SnGeSiO6 (space group P312) ((0001) biaxial strain, ε = -3%) was studied in DD-r2SCANH, where its computed smallest direct gap equals 6.559 eV. Ba2LuB2O6Cl (space group P21/m) was studied in r²SCAN, where its mean Bader basin volume (Ba) equals 24.7 Å³, its mean Bader basin volume (Lu) equals 11.6 Å³, its mean Bader basin volume (B) equals 1.7 Å³, its mean Bader basin volume (O) equals 15.2 Å³ and its mean Bader basin volume (Cl) equals 32.3 Å³. Within r²SCAN, WInYO6 (space group P42nm) is found to have a field gradient Vzz (W) of 8.99 ×10²¹ V/m² and a field gradient's asymmetry (W) of 0.97. Within r2SCAN+rVV10, SOF9P (space group Pnma) is found to have a net moment of 0.00 μB/atom. the interface between Ni3Zr and a-HfO2 was studied in r2SCAN with HSE06 band edges (remark: a learned potential made the glass; doubtful), where its hole barrier equals 3.945 eV. ZnZr4P (space group P4/mcc) was studied in r²SCAN, where its plasma frequency equals 3.12 eV, its rms Fermi velocity equals 3.09 ×10⁵ m/s, its resistivity times mean free path equals 17.0 ×10⁻¹⁶ Ω m², its lowest plasma frequency equals 2.89 eV, its highest plasma frequency equals 3.53 eV and its resistivity times mean free path along best axis equals 15.3 ×10⁻¹⁶ Ω m². The (001) surface plane of GaNiO3 (space group R-3) (8.8 Å thick film) was studied in HSE06 (remark: doubtful: it includes the strain energy of another functional's geometry), where its surface energy equals 0.44 J/m2. Within r2SCAN+rVV10, the P21/m MoTe2(001)/I41/amd LuVO4(100) interface, coincidence cell 2 is found to have a shortest distance across of 3.03 Å and an interface dipole of -0.178 eV. the P213 CoSi(110)/Pnma MoO3(100) interface was studied in r2SCAN+rVV10 (remark: this method failed a lab check: work of separation), where its work of separation equals 1.27 J/m². SrAu10In (space group Pmmm) was studied in r²SCAN, where its states at the Fermi level equals 0.34 per eV per atom. Within r²SCAN, S incorporated on the O sublattice in bixbyite In2O3 (space group Ia-3) is found to have a transition level above valence band (+2/0) of 0.76 eV. Co2AgF12 (space group P-1) was studied in r2SCAN+U+rVV10, where its energy of formation equals -1.39 eV/atom. a Si1−xSnx (x = 0.125)/Si0.59375Ge0.34375Sn0.0625 heterostructure, coherently strained to (001)-oriented Si0.8125Ge0.1875 was studied in HSE06 + SOC, where its electron barrier from the first layer into the second equals 0.141 eV, its hole barrier from the first layer into the second equals -0.0801 eV, its computed first layer's gap equals 0.692 eV and its computed second layer's gap equals 0.753 eV. Ba3SeS2 (space group Immm) was studied in r2SCAN+rVV10, where its mean on site force constant (Ba) equals 71 N/m, its mean on site force constant (Se) equals 66 N/m and its mean on site force constant (S) equals 58 N/m. Within r2SCAN+rVV10 with HSE06 band edges, Se on the Zn site in ZnMgSe2 (space group Pmc21) (Δμ at the growth limit of lowest defect ΔHf) (remark: further charges may be stable) is found to have a formation energy with Fermi level in mid gap of 1.62 eV. Within r²SCAN, Ga3AuSr3Ge2 (space group P-62m) is found to have an interband ε2 (0.5 eV) of 11, an interband ε2 (0.75 eV) of 17, an interband ε2 (1 eV) of 23, an interband ε2 (1.25 eV) of 42, an interband ε2 (1.5 eV) of 34 and an interband ε2 (2 eV) of 32. Within r²SCAN, InCu3 (space group I4/mmm) is found to have a colour CIELAB (L*) of 80, a colour CIELAB (a*) of 9, a colour CIELAB (b*) of 2 and a colour CIELAB (C*) of 9. Within r²SCAN, TiZr2C2 (space group Immm) (+1% biaxial strain in the (001) plane) is found to have a longest distance from Ti to its first shell of neighbours of 2.225 Å and a strain normal to the (001) plane of -0.401 %. SnTiZrC (space group P63mc) was studied in r²SCAN, where its electrons per atom (filled shells, Zr 4d) equals 3.0, its band centre from the Fermi level (filled shells, Zr 4d) equals -2.89 eV, its electrons per atom (filled shells, Ti 3d) equals 2.8, its band centre from the Fermi level (filled shells, Ti 3d) equals -2.52 eV, its electrons per atom (filled shells, Sn 5s) equals 1.5 and its band centre from the Fermi level (filled shells, Sn 5s) equals -7.70 eV. Within r²SCAN, Ca5Ge2Se2S5 (space group P21/m) is found to have a density of 3.41 g/cm³, an energy above competing phases of 37 meV/atom and a cohesive energy of 4.50 eV/atom. In2Ca2SrBa (space group P-3m1) was studied in r²SCAN, where its field gradient Vzz (Ba) equals 1.46 ×10²¹ V/m², its field gradient's asymmetry (Ba) equals 0.00, its quadrupole coupling size (Ba) equals 8.30 MHz, its highest NQR line (Ba) equals 4.15 MHz, its field gradient Vzz (Sr) equals 1.62 ×10²¹ V/m² and its field gradient's asymmetry (Sr) equals 0.00. Within OFR2, Ga2Ir2Sc (space group I4/mmm) is found to have a volume of 16.7 Å³/atom. MoV6Ge (space group Cmmm) was studied in r²SCAN, where its electrons per atom (filled shells, Ge 4p) equals 3.2 and its band centre from the Fermi level (filled shells, Ge 4p) equals -3.87 eV. Within HSE06 + SOC, electrons in tetragonal SrC2 (space group I4/mmm) is found to have a Seebeck coefficient at 900 K (doping 1e+18 per cm³) of -616 μV/K, a Seebeck coefficient at 900 K (doping 1e+19 per cm³) of -419 μV/K, a Seebeck coefficient at 900 K (doping 1e+20 per cm³) of -227 μV/K and a Seebeck coefficient at 900 K (doping 1e+21 per cm³) of -76 μV/K. SrRaSTe (space group R3m) (uniaxial strain ε = +2% along [0001]) was studied in PBEsol+SOC, where its computed band gap equals 1.36 eV. B incorporated on the N sublattice in sinoite (Si2ON2) (Δμ at the growth limit of lowest defect ΔHf) was studied in r2SCAN with HSE06 band edges (remark: further charges may be stable), where its formation energy with Fermi level at valence band top (charge +2) equals 2.41 eV, its formation energy with Fermi level at valence band top (charge +1) equals 3.00 eV, its formation energy with Fermi level at valence band top (charge 0) equals 3.65 eV, its formation energy with Fermi level at valence band top (charge -1) equals 6.80 eV and its formation energy with Fermi level at valence band top (charge -2) equals 11.99 eV. Electrons in RbPaF6 (space group Cmme) was studied in HSE06 + SOC (remark: The electrons are so heavy that they may hop rather than move in bands, which the calculation assumes), where its Seebeck coefficient at 900 K (doping 1e+18 per cm³) equals -804 μV/K, its Seebeck coefficient at 900 K (doping 1e+19 per cm³) equals -606 μV/K, its Seebeck coefficient at 900 K (doping 1e+20 per cm³) equals -407 μV/K and its Seebeck coefficient at 900 K (doping 1e+21 per cm³) equals -202 μV/K. Within PBEsol + SOC, CsCl-type TlLa is found to have a superconducting gap of 0.036 meV, a London penetration depth of 73 nm, a coherence length of 1500 nm, a Sommerfeld coefficient with phonon enhancement of 6.4 mJ/(K² mol of formula units), a states of both spins at Fermi level of 0.93 per eV per atom and a plasma energy of 3.3 eV. Cd2OSe (space group Cmc21) was studied in r²SCAN, where its electrons per atom (filled shells, Cd 4d) equals 9.9, its band centre from the Fermi level (filled shells, Cd 4d) equals -7.93 eV, its electrons per atom (filled shells, O 2p) equals 5.3, its band centre from the Fermi level (filled shells, O 2p) equals -2.91 eV, its electrons per atom (filled shells, Se 4p) equals 5.2 and its band centre from the Fermi level (filled shells, Se 4p) equals -2.21 eV. Within r2SCAN+rVV10, non-crystalline Al0.48Li0.35Si0.17O1.235 (remark: a learned potential made the glass; this method failed its lab check; its conductivities tend to be low) is found to have a Allen-Feldman thermal conductivity (100 K) of 0.546 W/(m K), a Allen-Feldman thermal conductivity (150 K) of 0.820 W/(m K), a Allen-Feldman thermal conductivity (200 K) of 1.02 W/(m K), a Allen-Feldman thermal conductivity (250 K) of 1.16 W/(m K), a Allen-Feldman thermal conductivity (400 K) of 1.40 W/(m K) and a Allen-Feldman thermal conductivity (500 K) of 1.48 W/(m K). Within r2SCAN+rVV10 with HSE06 band edges, Al incorporated on the Ge sublattice in GeSe2 (space group Fdd2) (at (0, 0, 0), Wyckoff 8a) (remark: further charges may be stable) is found to have a transition level above valence band (0/-1) of 0.76 eV and a transition level below conduction band (0/-1) of 1.72 eV. Ni3Ce7 (space group P63mc) was studied in r²SCAN, where its plasma frequency equals 1.07 eV, its rms Fermi velocity equals 0.75 ×10⁵ m/s, its resistivity times mean free path equals 35.5 ×10⁻¹⁶ Ω m², its lowest plasma frequency equals 1.01 eV, its highest plasma frequency equals 1.19 eV and its resistivity times mean free path along best axis equals 30.9 ×10⁻¹⁶ Ω m².